DFT results

| formula | space group | theory | remark | result | observed |
|---|---|---|---|---|---|
| melt-quenched amorphous Si₄₈Se₅₂ | - | r2SCAN+rVV10 | a learned potential made the glass | mass per unit volume 3.23 g/cm³ | - |
| β-bismuth tetratitanate | - | r2SCAN meta-GGA | - | theoretical density 6.29 g/cm³; energy relative to the most stable decomposition products -2 meV atom⁻¹; cohesive energy of the solid 5.96 eV per atom | Bi2Ti4O11 (C2/c): density = 6.1 g/cm³ (single crystal, pycnometric) |
| monoclinic VCuSi | C2/c, #15 | r2SCAN meta-GGA | - | theoretical density 6.30 g/cm³; energy relative to the most stable decomposition products 63 meV atom⁻¹; cohesive energy of the solid 4.73 eV per atom; electronic density of states at the Fermi level N(EF) 0.47 per eV per atom | - |
| monoclinic CaLa₃C₆ | C2, #5 | r2SCAN meta-GGA | - | theoretical density 5.19 g/cm³; cohesive energy of the solid 6.20 eV per atom; electronic density of states at the Fermi level N(EF) 0.375 per eV per atom | - |
| scheelite-type calcium selenate | - | r2SCAN meta-GGA | - | theoretical density 4.09 g/cm³; energy relative to the most stable decomposition products -111 meV atom⁻¹; cohesive energy of the solid 4.48 eV per atom | density = 3.93 g/cm³ (tetragonal) |
| RaNb8O14 | Pbam | r2SCAN meta-GGA | - | theoretical density 6.84 g/cm³; energy relative to the most stable decomposition products 7 meV atom⁻¹; cohesive energy of the solid 6.79 eV per atom | - |
| L12 TiPd₃ | Pm3̄m, #221 | r2SCAN meta-GGA | - | theoretical density 10.33 g/cm³; energy relative to the most stable decomposition products 9 meV atom⁻¹; cohesive energy of the solid 4.90 eV per atom; electronic density of states at the Fermi level N(EF) 0.30 per eV per atom | - |
| orthorhombic LaWN₃ (lanthanum tungsten nitride) | Cmcm, #63 | r2SCAN meta-GGA | - | theoretical density 7.909 g/cm³; avg. NN distance rNN 1.982 angstrom; cell length a 3.527 angstrom; b lattice parameter 13.75 angstrom; c-axis length 6.317 angstrom; mean bond length at the La site for 7-fold coordination 2.561 angstrom | - |